First-principles data

We ran DFT-r2SCAN on Li<sub>2</sub>GeO<sub>3</sub> (space group Cmc2<sub>1</sub>) and found that its average LO phonon energy is 83 meV. We ran DFT-r2SCAN on NaBO2 (space group Cc) (remark: doubtful) and found that its hole conductivity effective mass (directional harmonic mean) is 2.745 m₀.